formula	theory	spacing [Å]
In(101) on CaMoO4(112) (scheelite structure)	r2SCAN+rVV10	1.94